We ran r2SCAN+rVV10 on Na3 Si1 Te3 [P21/c] and found that its effective mass of electrons along the crystallographic b axis is 0.48 m₀, its effective electron mass along c* is 0.75 m₀ and its electron effective mass along a is 1.1 m₀.
We ran r2SCAN+rVV10 on C10H8CdCl2I2N2 [P21/c] and found that its electron effective mass at 19° from the a axis is 4.9 m₀, its effective mass of electrons at an angle of 19° to the normal of the ab plane is 7.4 m₀ and its effective mass of electrons along the crystallographic b axis is 19 m₀.
We ran r²SCAN on As4 Ca1 Mg5 [P-3m1] and found that its effective mass of conduction electrons within the a–b plane is 0.30 m₀ and its m_e* along c is 2.0 m₀.
We ran r2SCAN+rVV10 on C11H16Ag4I4N4 [P2/c] and found that its effective mass of electrons along the crystallographic b axis is 0.61 m₀, its electron effective mass at 4° from the normal to the bc plane is 1.9 m₀ and its electron m* at 4° relative to the c axis is 2.7 m₀.
When F8 Pd1 Tl2 [C2/m] is calculated with r²SCAN, the electron effective mass at 17° from the a axis is 0.47 m₀, the effective mass of electrons along the crystallographic b axis is 0.50 m₀ and the effective mass of electrons at an angle of 17° to the normal of the ab plane is 0.59 m₀.
We ran r2SCAN+rVV10 on Na2Pb3NpS6 [C2/m] and found that its electron effective mass along a is 4.0 m₀, its effective electron mass along c* is 9.8 m₀ and its effective mass of electrons along the crystallographic b axis is 16 m₀.
When YInS3 [R-3] is calculated with r²SCAN, the effective mass of conduction electrons within the a–b plane is 0.60 m₀ and the m_e* along c is 10 m₀.
We ran r²SCAN on O12 Pu4 Sr1 [C2/m] and found that its effective mass of electrons along the crystallographic b axis is 2.2 m₀ and its effective electron mass along c* is 25 m₀.